We ran DFT (r2SCAN) on RhAu5Zn8 (I-4) and found that its ΔH$_{f}$ is -0.17 eV/atom.
We ran DFT (r2SCAN) on orthorhombic BaMg$_{4}$Zn$_{2}$ (Cmmm) and found that its Ba 5p PDOS per atom integrated over occupied states is 6.0, its barium 5p band centre (filled states only, Fermi level at zero) is -13.64 eV, its Zn 3d PDOS per atom integrated over occupied states is 10 and its zinc 3d band centre (filled states only, Fermi level at zero) is -7.28 eV.
When Ti2Fe2Ir2GaAl (P-4m2) is calculated with DFT (r2SCAN), the stiffness coefficient c$_{11}$ is 418 GPa, the stiffness coefficient c$_{12}$ is 128 GPa, the stiffness coefficient c$_{13}$ is 150 GPa, the stiffness coefficient c$_{33}$ is 397 GPa, the stiffness coefficient c$_{44}$ is 145 GPa and the stiffness coefficient c$_{66}$ is 124 GPa.
When holes in CuBe2GaTe4 (I-42m) is calculated with r²SCAN + SOC (remark: The undoped crystal's own electrons and holes change the coefficient by 10 μV/K or more up to 10¹⁸ per cm³ at 900 K, and the second set's often at heavier doping and lower temperature too. Those values hang on the gap, and on giving electrons and holes the same relaxation time. r2SCAN usually makes a gap too narrow. HSE06 gives these bands a gap of 1.37 eV), the Seebeck coefficient at 900 K and a carrier concentration of 1e+18 cm⁻³ is 565 uV/K, the Seebeck coefficient at 900 K and a carrier concentration of 1e+19 cm⁻³ is 409 uV/K, the Seebeck coefficient at 900 K and a carrier concentration of 1e+20 cm⁻³ is 230 uV/K and the Seebeck coefficient at 900 K and a carrier concentration of 1e+21 cm⁻³ is 99 uV/K.
We ran r²SCAN shifted to the HSE06 gap on monoclinic BaS$_{16}$V$_{12}$ (Cm) and found that its static index of refraction (electronic only) is 3.26, its ε$_{inf}$ is 10.6, its refractive index n (λ = 589 nm) is 3.81, its long-wavelength birefringence is 0.339, its birefringence at 589 nm is 0.419 and its absorption threshold for vertical transitions at α = 1 μm⁻¹ is 1.38 eV.
We ran r²SCAN+rVV10 on Ca2Sn2Bi3 (C2/m) and found that its atomic volume is 32.3 Å^3/atom.
When the (010) surface of La(H2PO2)3·H2O (P-1) (ending in half a plane of H over O) is calculated with r²SCAN+rVV10, the surface energy is 0.31 J m⁻².
When MgCN2 (P63/mmc) (+4.5% shear strain between [1-100] and [0001]) is calculated with hybrid DFT (HSE06), the computed min. direct gap is 5.454 eV.